Computed values

r²SCAN gives CuIn2Pd4Sr in R-3m, rhombohedral a cell volume (hexagonal axes) of 466.3 Å³ and a number of formula units Z of 3. r2SCAN+U+rVV10 predicts that cesium chromium tribromide in C2/c, monoclinic has a cell volume V of 630.8 Å³ and a number of atoms in the cell of 20.